{"formula": "tungsten diarsenide", "sg": "I4/mmm", "xc": "PBE+D3(BJ)", "volume of the unit cell [Å³]": 104.4, "number of atoms in the cell": 6, "volume per atom [Å³]": 17.41}
{"formula": "AlB₂N₃", "sg": "Imm2", "xc": "MACE-MPA-0 (machine-learned potential)", "unit cell volume (Z = 2) [Å³]": 87.70}